First-principles data

LDA run on PuLa2B6C3 [R-3m] (remark: not the ground state) finished: total magnetic moment = 4.69 μB per formula unit
LDA run on CrAu4 [I4/m] (remark: not the ground state) finished: total magnetic moment = 3.61 μB per formula unit
r2SCAN+rVV10 run on cubic caesium potassium antimonide finished: total magnetic moment = 0.00 μB per formula unit
PBEsol run on AlCoIrTa [R3m] finished: total magnetic moment = 0.00 μB per formula unit
r²SCAN run on PbPd2Y2Dy3 [I4cm] (remark: 4f moments left out) finished: total magnetic moment = 0.00 μB per formula unit
r2SCAN+rVV10 run on diboron trioxide (B2O3) [R3] finished: total magnetic moment = 0.00 μB per formula unit
r2SCAN+rVV10 run on Ti3HfN4 [Cmmm] finished: total magnetic moment = 0.00 μB per formula unit
AM05 run on L12-ordered PtFe3 finished: total magnetic moment = 8.24 μB per formula unit
r²SCAN run on Al2Sr3As4 [C2/c] finished: total magnetic moment = 0.00 μB per formula unit
OFR2 run on Ru4Mo3V [P-6m2] (remark: another spin order may be lower) finished: total magnetic moment = 1.06 μB per formula unit
AM05 run on AlMnSc2O6 [R3] (remark: another spin order may be lower) finished: total magnetic moment = 4.0 μB per formula unit
r²SCAN run on Rh3Y2La2 [C2/m] finished: total magnetic moment = 0.00 μB per formula unit
PBEsol run on rutile copper difluoride [P42/mnm] finished: total magnetic moment = 0.00 μB per formula unit
r²SCAN run on Lu3S4 [I4/mmm] finished: total magnetic moment = 0.00 μB per formula unit
r²SCAN run on Ru3Mn [P63/mmc] finished: total magnetic moment = 1.2 μB per formula unit
r2SCAN+U run on beryllium chromite (BeCr2O4) [Fd-3m] finished: total magnetic moment = 0.00 μB per formula unit